Ge$_{0.881}$Ti$_{0.119}$O$_2$ (#136), randomly substituted solid solution | HSE06 hybrid DFT | theoretical band gap 3.83 eV
SbSi (#12) | r2SCAN+rVV10 | theoretical band gap 0.69 eV
Na$_3$SbSc$_2$Te$_6$ (#12) | HSE06 hybrid DFT | theoretical band gap 1.97 eV
Cl$_8$CrRb$_5$ (#65) | HSE06 hybrid DFT | theoretical band gap 4.26 eV